We ran r2SCAN on Tb2Mg3Ni2 [Cmmm] and found that its EFG Vzz (Ni) is 5.89 ×10²¹ V/m², its η of the EFG at Ni is 0.66, its Ni NQCC (absolute value) is 23.1 MHz and its maximum nickel nuclear quadrupole resonance (NQR) frequency is 12.4 MHz.